First-principles data

At the PW91 level, D022 TaAl3 [I4/mmm, No. 139] shows a volume of the unit cell (Z = 2) of 127.8 Å³. At the r2SCAN+rVV10 level, TiNi5Al4 [P4/mmm, No. 123] shows a cell volume V (Z = 1) of 119.8 Å³. At the PET-OMat-S (machine-learned potential) level, Fe8Co7Ni [P4/mmm, No. 123] shows a volume of the unit cell of 183.6 Å³, a number of formula units Z of 1 and a volume per atom of 11.47 Å³. At the vdW-DF3-opt1 level, SrNiAuZn2 [Cmcm] shows a conventional cell volume of 379.3 Å³ and a number of formula units Z of 4. At the r2SCAN+rVV10 level, ordered CdGeAs1.5P0.5 [C2, No. 5] shows a unit cell volume of 387.2 Å³, a number of atoms in the cell of 16 and a volume per atom of 24.20 Å³. At the SevenNet-0 (machine-learned potential) level, Eu2CN2O2 [P-3m1, No. 164] shows a volume of the unit cell (Z = 1) of 108.5 Å³. According to GGA-PBE, GeSiO4 [Cmmm, No. 65] has a cell volume V of 107.2 Å³ and a number of formula units Z of 2. According to r²SCAN, PbBiPO6 [P312, No. 149] has a unit cell volume (9 atoms) of 122.8 Å³ and a volume per atom of 13.65 Å³.